DFT results

rhombohedral BaPtF6 in R-3m, electrons by HSE06 + SOC => Seebeck coefficient at 900 K (doping 1e+18 per cm³) -861 μV/K, Seebeck coefficient at 900 K (doping 1e+19 per cm³) -663 μV/K, Seebeck coefficient at 900 K (doping 1e+20 per cm³) -465 μV/K, Seebeck coefficient at 900 K (doping 1e+21 per cm³) -266 μV/K
hexagonal La3BeInS7 in P6_3 by DFT-r2SCAN => strongest infrared line 459 cm-1, strongest infrared line's intensity 1054 km/mol, total infrared intensity 6788 km/mol, highest polar longitudinal frequency 495 cm-1
Zr4Ga2CN in P-3m1 by DFT-r2SCAN => resistivity times mean free path along worst axis 30.6 ×10⁻¹⁶ Ω m²
tetragonal MgGa2Se4 in I-4, temperature: 300 K by r2SCAN+rVV10 => lattice thermal conductivity (a) 5.7 W/(m K), lattice thermal conductivity (b) 5.7 W/(m K), lattice thermal conductivity (c) 8.5 W/(m K)
monoclinic Sc8Ni2Zn in C2/m by DFT-r2SCAN => quadrupole coupling size (Zn) 12.1 MHz, highest NQR line (Zn) 3.57 MHz
LaZnAsO in R-3m, at 600 K by DFT-r2SCAN => cubic forces at classical thermal displacements percent of harmonic 26, four phonon percent of heat carrying phonons scattering 12, tunnelling percent of conductivity 6
monoclinic NiN2Se2 in C2/m by r2SCAN+rVV10 => shear modulus 13.3 GPa, Young's modulus 33.2 GPa, Poisson ratio 0.25, density 4.08 g/cm³, hydrostatic bulk modulus 13.0 GPa, universal anisotropy index 10
SnGe3Si2N8 in C2/m, neutral Si-on-Ge antisite (6-fold site), 28-atom cell by BEEF-vdW => theoretical widest gap near the Fermi level 1.802 eV, theoretical gap between filled and empty levels 1.802 eV
trigonal SrYPuO6 in P-31c by r2SCAN shifted to the HSE06 gap => refractive index at 589 nm (across c) 2.21, refractive index at 589 nm (along c) 2.03
orthorhombic Cu2ZnSiSe2S2 in Fmm2 by DFT-r2SCAN => mean longitudinal polar phonon 34 meV
monoclinic Pb3ZrTi2O9 in Cm by DFT-r2SCAN => largest longitudinal e 7.62 C/m², largest longitudinal g 215 mV m/N, largest thickness coupling k2 49.1 %, largest shear thickness coupling k2 63.5 %
monoclinic Cs5Au2 in C2/c by DFT-r2SCAN => magnetisation 0.014 T, spin polarisation at Fermi level -12 %